Calculations on La3Ni4Ge4 in Immm with r2SCAN yield a rms displacement along one axis at 0 K (La) of 0.037 Å, a rms displacement along one axis at 0 K (Ni) of 0.050 Å and a rms displacement along one axis at 0 K (Ge) of 0.042 Å.

Calculations on a (011) slab of NbGe2 in Fddd with r2SCAN yield a surface energy of 1.46 J/m².

With r2SCAN+rVV10, we obtain for K3Y2AcSe6 in C2/m a field gradient Vzz (Y) of 0.98 ×10²¹ V/m², a field gradient's asymmetry (Y) of 0.02, a field gradient Vzz (Ac) of 13.4 ×10²¹ V/m² and a field gradient's asymmetry (Ac) of 0.01.

With r2SCAN, we obtain for Ba2NbO(PO4)2F in P21 an electron density of states mass of 4.5 m_e, an effective density of conduction states at 300 K of 2.4e+20 per cm³, a distance to the next conduction band of 0.29 eV, a hole mass of 8.2 m_e, a hole density of states mass of 7.0 m_e and an effective density of valence states at 300 K of 4.6e+20 per cm³.

Calculations on P-3m1 Mg3Sb2(10-11) on Fm-3m Mg2Sn(111) with r2SCAN+rVV10 yield a work of separation of 0.900 J/m², a shortest distance across of 2.85 Å and an interface dipole of 0.390 eV.

Calculations on BiCd2Ag3O6 in C2/m with MACE-MPA-0 (machine-learned potential) (remark: without LO-TO splitting) yield a top optical phonon of 521 cm⁻¹.

With r2SCAN+rVV10, we obtain for PdYKCl6 in P312 a volume of 28.7 Å³ per atom.

With r2SCAN+rVV10 with HSE06 band edges, we obtain for hexagonal PtSn(10-11) on top of zinc-blende ZnTe(100) (remark: this method failed a lab check: a barrier's change between two metals on one substrate) an electron barrier of 1.07 eV and a hole barrier of 0.962 eV.